DFT results

According to r2SCAN with the coupling to phonons, tetragonal Zr2TaNb6Pb in No. 123 has a Sommerfeld coefficient γ in r2SCAN of 66.92 mJ/(mol K²).
According to r2SCAN with the coupling to phonons, monoclinic Tm5Pb3Ge in No. 12 has a Sommerfeld coefficient γ in r2SCAN of 9.24 mJ/(mol K²).
According to r2SCAN with the coupling to phonons, rhombohedral Ta2V3Ge in No. 166 has a Sommerfeld coefficient γ in r2SCAN of 18.71 mJ/(mol K²).